DFT results

[r²SCAN] LiAlSi2N4 (Pc), neutral nitrogen monovacancy: change in total cell magnetization due to one vacancy = 1 μB
[r²SCAN] BaAuO2 (barium gold oxide) (C2/m), neutral oxygen monovacancy: change in total cell magnetization due to one vacancy = 0.00 μB
[r²SCAN] ZrTaN3 (Ibca), neutral N vacancy: change in total cell magnetization due to one vacancy = 0.00 μB
[r²SCAN] intermetallic RhCu7Al6 (R-3m), neutral copper monovacancy: change in total cell magnetization due to one vacancy = 0.00 μB
[r²SCAN] Ba7Si21N32 (Pm), neutral silicon monovacancy: change in total cell magnetization due to one vacancy = 0.00 μB
[r²SCAN] InGa2AlO6 (C2/c), neutral O vacancy: change in total cell magnetization due to one vacancy = 0.00 μB
[r²SCAN] Sr2Ir2O7 (Fd-3m), neutral O vacancy: change in total cell magnetization due to one vacancy = -2.02 μB
[r²SCAN] CuAlTe2 (I-42d), neutral Al vacancy: change in total cell magnetization due to one vacancy = 0.00 μB
[r²SCAN] Y2NiS (yttrium nickel sulfide) (Cmcm), neutral sulfur monovacancy: change in total cell magnetization due to one vacancy = 0.00 μB
[r2SCAN+U] Li4Mg2Mn2Sc3AlO12 (P2), neutral oxygen monovacancy: change in total cell magnetization due to one vacancy = 0.00 μB